Calculated properties

Task: estimate the r2SCAN+rVV10 with HSE06 band edges result for monolayer ZrNCl on Tl(10-10) (remark: this method failed a lab check: a barrier's change between two contacts, against spectra).
Answer: Schottky barrier to the conduction band 0.137 eV and Schottky barrier to the valence band 2.744 eV

Task: estimate the r2SCAN+rVV10 with HSE06 band edges result for NdPt2(110) on an YScO3(100) substrate (remark: this method failed a lab check: a barrier's change between two metals on one substrate; 4f levels left out).
Answer: Schottky barrier to the conduction band 2.70 eV and Schottky barrier to the valence band 3.60 eV

Q: What does r2SCAN+rVV10 with HSE06 band edges give for P63/mmc Ta2GaC(0001) on P-1 HfZrO4(001) [baddeleyite (001)] (remark: this method failed a lab check: a barrier's change between two metals on one substrate)?
A: The Schottky barrier to the conduction band is 1.14 eV and the Schottky barrier to the valence band is 4.22 eV.

Q: What does r2SCAN+rVV10 with HSE06 band edges give for LuIr2(100) on an AlInN2(010) [wurtzite (10-10)] substrate (remark: this method failed a lab check: a barrier's change between two metals on one substrate)?
A: The Schottky barrier to the conduction band is 1.03 eV and the Schottky barrier to the valence band is 1.48 eV.

Task: estimate the r2SCAN+rVV10 with HSE06 band edges result for TiC(100) on a K2SnCl6(100) substrate (remark: this method failed a lab check: a barrier's change between two metals on one substrate).
Answer: Schottky barrier to the conduction band 0.765 eV and Schottky barrier to the valence band 2.93 eV

Task: estimate the r2SCAN with HSE06 band edges result for GdSi2 on Ge(110) (remark: 4f levels left out).
Answer: Schottky barrier to the conduction band 0.439 eV and Schottky barrier to the valence band 0.214 eV

Task: estimate the r2SCAN+rVV10 with HSE06 band edges result for the B-type pentoxide-type Ta2O5(100)–Ag(111) interface.
Answer: Schottky barrier to the conduction band 0.47 eV

Q: What does r2SCAN+rVV10 with HSE06 band edges give for Pt(100) on a LaCuO2(01-12) substrate (remark: this method failed a lab check: a barrier's change between two metals on one substrate)?
A: The Schottky barrier to the conduction band is 2.06 eV and the Schottky barrier to the valence band is 1.76 eV.

Task: estimate the r2SCAN+rVV10 with HSE06 band edges result for the Hf-terminated orthorhombic perovskite-type SrHfO3(010)–Cu(001) interface.
Answer: Schottky barrier to the conduction band 2.39 eV

Q: What does r2SCAN meta-GGA give for TiSi(010)/Si(110), F interstitial at the interface (1.59×10¹⁴ per cm²) (remark: another sort of site lies lower; an idealized interface; this method failed its lab check)?
A: The electron SBH is 0.36 eV and the p-type Schottky barrier height is 0.42 eV.

Q: What does r2SCAN+rVV10 with HSE06 band edges give for Sb(0001) on a NdCuS2(001) substrate (remark: this method failed a lab check: a barrier's change between two metals on one substrate; 4f levels left out)?
A: The Schottky barrier to the conduction band is 0.585 eV and the Schottky barrier to the valence band is 1.49 eV.

Task: estimate the r2SCAN with HSE06 band edges result for the Y3Si5/GaN(0001) metal-semiconductor junction (remark: this method failed its lab check).
Answer: Schottky barrier to the conduction band -0.02 eV and Schottky barrier to the valence band 3.18 eV

Task: estimate the r2SCAN+rVV10 with HSE06 band edges result for Fm-3m Cu(110) on F-43m AlSb(110) (remark: this method failed a lab check: a barrier's change between two metals on one substrate).
Answer: Schottky barrier to the conduction band 0.879 eV and Schottky barrier to the valence band 0.675 eV
As measured, Cu on AlSb has a Schottky barrier for holes of 0.44 eV (p-type).

Task: estimate the r2SCAN+rVV10 with HSE06 band edges result for TiW(111) [bcc (111)] on a CaMg2Sb2(0001) substrate, coincidence cell 4 (remark: this method failed a lab check: a barrier's change between two metals on one substrate).
Answer: Schottky barrier to the conduction band 0.285 eV and Schottky barrier to the valence band 0.889 eV

Q: What does r2SCAN+rVV10 with HSE06 band edges give for P21/m MoTe2(001) on F-43m GaAs(110) (remark: this method failed a lab check: a barrier's change between two metals on one substrate)?
A: The Schottky barrier to the conduction band is 0.85 eV and the Schottky barrier to the valence band is 0.45 eV.

Task: estimate the r2SCAN with HSE06 band edges result for VAu2 on CdZnTe2(001) (remark: this method failed its lab check).
Answer: Schottky barrier to the conduction band 0.65 eV and Schottky barrier to the valence band 0.83 eV

Task: estimate the r2SCAN with HSE06 band edges result for the Hf3Si2/InGaAs2(110) metal-semiconductor junction (remark: this method failed a lab check: a barrier's change between two contacts on one III–V crystal; this method failed a lab check: a barrier's change between two nitrides or other such compounds on Si or Ge).
Answer: Schottky barrier to the conduction band -0.13 eV and Schottky barrier to the valence band 0.65 eV

Q: What does r2SCAN with HSE06 band edges give for the V3Sn/GaAs(100) metal-semiconductor junction (remark: this method failed its lab check)?
A: The Schottky barrier to the conduction band is 0.74 eV and the Schottky barrier to the valence band is 0.49 eV.

Q: What does r2SCAN with HSE06 band edges give for the Sc3CoC4/ZnS(110) metal-semiconductor junction (remark: this method failed its lab check)?
A: The Schottky barrier to the conduction band is 0.84 eV and the Schottky barrier to the valence band is 2.52 eV.

Task: estimate the r2SCAN with HSE06 band edges result for Zr5Si3 on Si(001), with segregated P (remark: this method failed its lab check).
Answer: Schottky barrier to the conduction band 0.29 eV and Schottky barrier to the valence band 0.83 eV

Task: estimate the r2SCAN+rVV10 with HSE06 band edges result for CoGa3(001) on an AcOCl(001) substrate (remark: this method failed a lab check: a barrier's change between two metals on one substrate).
Answer: Schottky barrier to the conduction band 1.98 eV and Schottky barrier to the valence band 3.72 eV

Task: estimate the r2SCAN with HSE06 band edges result for the Ir/CdTe(110) metal-semiconductor junction (remark: this method failed a lab check: a barrier's change between two contacts on one III–V crystal; this method failed a lab check: a barrier's change between two nitrides or other such compounds on Si or Ge).
Answer: Schottky barrier to the conduction band 0.0163 eV and Schottky barrier to the valence band 1.23 eV

Q: What does r2SCAN+rVV10 with HSE06 band edges give for the ZrO2(−111) (baddeleyite type)–Ir(001) interface?
A: The Schottky barrier to the conduction band is 2.20 eV.

Q: What does r2SCAN+rVV10 with HSE06 band edges give for NiTe2(0001) on a BeS(110) substrate (remark: this method failed a lab check: a barrier's change between two metals on one substrate)?
A: The Schottky barrier to the conduction band is 1.66 eV and the Schottky barrier to the valence band is 2.42 eV.